Cs2Te3 (space group Cmc2_1)
functional: r²SCAN and r²SCAN+rVV10
largest Pockels coefficient: 59.9 pm/V
largest n3r: 1649 pm/V
largest n3r over the permittivity along the field: 135 pm/V

BeZn3Se4 (space group I-42m)
functional: r²SCAN
largest Pockels coefficient: 1.95 pm/V
largest n3r: 30.1 pm/V
largest n3r over the permittivity along the field: 3.31 pm/V